Crystal & Space group & Method & Calculated bandgap energy [eV] & measured \\
\hline
KPbIF4 & I4mm & HSE06 & 2.80 & - \\
NaClO4 & I41/a & PBE0 & 8.25 & - \\
CdZnSeTe & Pmm2 & GW (G0W0@PBE) & 1.27 & - \\
wurtzite silicon carbide & - & PBE0 & 3.91 & band gap 3.3 eV (2H, indirect) \\